{"compound": "ZnGe4O9", "space_group": "C2", "method": "hybrid DFT (HSE06)", "conventional cell volume [Å³]": 322.9, "number of atoms in the cell": 28, "volume per atom [Å³]": 11.53}
{"compound": "La2Ni2In", "space_group": "P4/mbm", "method": "DFT-PBE", "conventional cell volume (10 atoms) [Å³]": 228.3}